First-principles data

With r2SCAN, we obtain for a neutral Hf interstitial in Hf2ZnC [P2_1/m, No. 11] (32-atom supercell) a largest shift of a host atom of 0.951 Å.